compound	symmetry	theory	remark	net moment [μB/formula unit]
YCu5S4	P-3m1	r²SCAN+rVV10	-	0.00
Zr5GaBi	Pm	DFT (r2SCAN)	the magnetic order is undecided	0.12
Sr2P2S6	P21/c	DFT (r2SCAN)	-	0.00
Ru2IrCo2	Cm	DFT-LDA	another spin order may be lower	1.45
Mg2Sc3TiS8	R-3m	DFT (r2SCAN)	the magnetic order is undecided	1.00
Li2CrF4	I-4	r²SCAN+U	-	4.00
LaSc15Ta16O64	C2	DFT (r2SCAN)	-	0.00
Ti2CN	P4/mmm	DFT (r2SCAN)	-	0.00
Ni3In4Ga3	Im-3m	DFT (r2SCAN)	-	0.00
Sc2WMn6	I41/amd	DFT (PBEsol)	-	3.6
Rb2AcF5	Cmcm	PBE0	-	0.00
FeONBr3	Cc	DFT (r2SCAN)	-	0.00
bismuth disulfide	C2/m	r²SCAN+rVV10	-	0.00
trinickel tetrasulfide	Fd-3m	BLYP	-	0.00
Cu2SnSeS2	Cc	r²SCAN+rVV10	-	0.00
SrC4H4O6·H2O	P21	r²SCAN+rVV10	-	0.00